1. Sr2SnZrO6 (space group Fm-3m, #225): MACE-MPA-0 (machine-learned potential) conventional cell volume (Z = 4) 570.3 Å³
2. MgPt8 (space group I4/mmm, #139): EAM (force field) conventional cell volume 275.5 Å³, number of atoms in the cell 18, volume per atom 15.30 Å³
3. Ga3SbSe2Br2 (space group Imm2, #44): r2SCAN unit cell volume (16 atoms) 480.8 Å³
4. YCI (space group C2/m, #12): r2SCAN+D4 unit cell volume 298.3 Å³, number of atoms in the cell 12
5. TiMoN2 (space group P-3m1, #164): PBEsol volume of the unit cell 38.45 Å³, number of formula units Z 1
6. SnPbTeSe (space group Cm): SevenNet-0 (machine-learned potential) (remark: doubtful) unit-cell volume 503.9 Å³, number of formula units Z 4, volume per atom 31.49 Å³
7. CdZn4S2Te3 (space group Cm, #8): r2SCAN volume of the conventional unit cell 516.6 Å³, number of atoms in the cell 20, volume per atom 25.83 Å³
8. HfO2 (space group P42/nmc): PW91 volume of the unit cell 67.25 Å³, number of formula units Z 2, volume per atom 11.21 Å³
9. Ra6NpO8 (space group Fm-3m, #225): r2SCAN+U volume of the unit cell 1415 Å³, number of formula units Z 4, volume per atom 23.58 Å³
10. monoclinic CuF2: r2SCAN unit cell volume (Z = 2) 69.24 Å³, volume per atom 11.54 Å³
11. Ti2ReMoS8 (space group P3m1, #156): PBE+D3(BJ) volume of the conventional unit cell (12 atoms) 212.2 Å³
12. BaPt2Ge (space group Pmmn, #59): r2SCAN unit cell volume 190.2 Å³, number of formula units Z 2